Simulation summary

DFT (PBEsol) gives Pd2Cu3Au3 (space group P2/m) a unit cell volume of 115.7 Å³ and a number of formula units Z of 1.

Tersoff (force field) predicts that GeSi$_{5}$ (space group Imm2) has a unit cell volume of 245.2 Å³ and a number of formula units Z of 2.